crystal  symmetry  case  observed  theory  WF [eV]
Y$_3$SbTe$_2$(001) slab  Immm  outermost layer Te, subsurface Y  -  r2SCAN+rVV10  2.9
VPt$_8$(411) slab  I4/mmm  -  -  r2SCAN meta-GGA  5.4
copper germanide(111) slab  I4/mmm  -  Cu3Ge (Pmmn): work function = 4.47 eV (epitaxial film on sapphire, average value, Kelvin probe force microscopy)  r2SCAN meta-GGA  4.7
Ti$_2$WCo$_9$(0001) slab  P$\bar{3}$m1  -  -  r2SCAN meta-GGA  4.8
CdIn$_4$Sb$_4$Se(0001) slab  R3m  outermost layer In, subsurface Sb and Cd  -  r2SCAN+rVV10  3.6
YbNi$_2$Ge$_2$(103) slab  I4/mmm  outermost layer Ni, subsurface Ge  -  r2SCAN meta-GGA  4.2
monoclinic LaPt$_2$Ge$_2$(001) slab  P2$_1$/c  outermost layer Ge, subsurface LaPtGe  -  r2SCAN meta-GGA  4.1
Mo$_2$AlSi$_3$(2$\bar{1}$$\bar{1}$2) slab  P3$_1$12  -  -  r2SCAN meta-GGA  4.5
W2B  I4/mcm  (103) surface  -  DFT (PBEsol)  4.7
CoNi$_2$Se$_4$(010) slab  C2/m  7.2 Å slab  -  HSE06 hybrid DFT  5.1
LaBi$_3$(100) slab  I4/mmm  9.4 Å slab  -  DFT-LDA  3.9
LaRhSn2  Cmcm  (100) surface, ending in LaRhSn2 over LaRhSn2  -  r2SCAN meta-GGA  3.9
Li$_4$TaO$_5$(100) slab  I4/m  outermost layer LiO, subsurface TaO  -  r2SCAN meta-GGA  6.1
MgSc$_2$Pd$_4$Sn(11$\bar{2}$0) slab  R$\bar{3}$m  4.6 Å slab  -  r2SCAN meta-GGA  3.8
GdAl2Ge2  P-3m1  (10-13) surface  -  r2SCAN meta-GGA  4.1
Zr$_8$Sn(101) slab  I4/mmm  outermost layer half a plane of Zr, subsurface Zr$_2$Sn  -  r2SCAN meta-GGA  3.6
ScAg$_2$(101) slab  I4/mmm  outermost layer Ag, subsurface Ag  -  r2SCAN meta-GGA  3.9
La$_2$PdCu$_5$(010) slab  Cmcm  -  -  r2SCAN meta-GGA  2.9
TiTaAl$_6$(112) slab  P4/mmm  -  -  r2SCAN meta-GGA  4.2
SrMgZnSn$_2$(112) slab  P4/nmm  -  -  r2SCAN meta-GGA  3.9
LiTi$_2$Ir$_3$(20$\bar{2}$1) slab  P$\bar{3}$m1  -  -  r2SCAN meta-GGA  3.6
(100) Al8 Er1 Fe4 surface  I4/mmm, no. 139  terminated by Al over Al and 4 Fe  -  r2SCAN meta-GGA  4.4
NaLi$_6$Au$_5$(010) slab  Immm  -  -  r2SCAN meta-GGA  2.6
CsCl-type MgRh  Pm-3m  (111) surface, ending in half a plane of Rh over Mg  -  r2SCAN meta-GGA  4.1
IrSn$_4$(10$\bar{1}$1) slab  P3$_1$21  outermost layer 4 Sn, subsurface Sn  -  r2SCAN meta-GGA  4.5
TiNb$_4$(100) slab  C2/m  20.2 Å slab  -  DFT (PBEsol)  3.8
MnFe$_4$Ga(011) slab  P$\bar{1}$  -  -  r2SCAN meta-GGA  4.2
Nb$_2$CrMn(110) slab  Fm$\bar{3}$m  10.8 Å slab  -  r2SCAN+rVV10  4.5
Ba3In2Al3  P63/mmc  (10-10) surface, ending in 2 Al over Al  -  r2SCAN meta-GGA  3.2
EuZnSi(10$\bar{1}$0) slab  P6$_3$/mmc  outermost layer half a plane of Eu, subsurface ZnSi  -  r2SCAN meta-GGA  2.3
Sc$_3$Ir$_4$Zn(001) slab  P4/mmm  outermost layer Zn, subsurface Ir  -  r2SCAN meta-GGA  3.9
V$_3$Al$_2$C(100) slab  P4$_1$32  outermost layer half a plane of VC, subsurface Al  -  r2SCAN meta-GGA  4.1